With r2SCAN meta-GGA, we obtain for Ca3Ni2Si3 in Cmcm a L* of 74, a colour parameter a* of -3, a CIELAB b* of 3 and a C* of 4.
With RPBE, we obtain for Heusler Ni2ZrAl a magnetization M of 0.00 μ_B/atom.
Calculations on Ag4CuF7 in C2/m with r2SCAN meta-GGA yield a Js of 0.15 T and a spin polarization of the density of states at the Fermi level of -80 %.
Calculations on Sc6CO2N3 in C2/m with r2SCAN meta-GGA yield a DOS(EF) of 0.14 per eV per atom.
With r2SCAN+rVV10, we obtain for Y4FeAs4O in I4mm a density of 5.66 g cm⁻³, an energy above the lowest-energy combination of other phases of 40 meV atom⁻¹, a cohesion energy of 5.59 eV per atom and a DOS at the Fermi level of 0.17 per eV per atom.
With r2SCAN meta-GGA, we obtain for a Ta–H defect pair (Ta_Hf–H_i) in HfO2 in Pca21 a metastable (+/2+) CTL above the VBM of 3.72 eV, a metastable (0/+) CTL above the VBM of 2.18 eV and a metastable (4−/3−) CTL above the VBM of 4.82 eV.
Calculations on Sc4RhIn3 in P4/mmm with r2SCAN meta-GGA yield a magnetization M of 0.00 μ_B/atom.
With r2SCAN+rVV10, we obtain for BeCdSn2As4 in I-4 a formation energy from the elements of -0.20 eV per atom.
Calculations on HfTaCAs in P63mc with r2SCAN meta-GGA yield a mean energy of the filled arsenic 4s states measured from the Fermi level of -11.79 eV, an arsenic 4p occupation number per atom of 3.7 and a mean energy of the filled arsenic 4p states measured from the Fermi level of -3.80 eV.
With r2SCAN meta-GGA, we obtain for Pd2PtB in Imm2 a density of states at the Fermi energy including spin-orbit interaction of 0.35 per eV per atom.
Calculations on mobile holes (h⁺) in LiScO2 in I41/amd with HSE06 with spin–orbit coupling yield a thermopower at 900 K for a doping level of 1e+18 cm⁻³ of 861 μV K⁻¹, a thermopower at 900 K for a doping level of 1e+19 cm⁻³ of 663 μV K⁻¹, a thermopower at 900 K for a doping level of 1e+20 cm⁻³ of 465 μV K⁻¹ and a thermopower at 900 K for a doping level of 1e+21 cm⁻³ of 270 μV K⁻¹.
Calculations on Ca2CdTe3 in P-3m1 with PET-MAD-S 1.6 (machine-learned potential) yield a lowest zone-center optical phonon frequency (negative if imaginary) of 54.73 1/cm.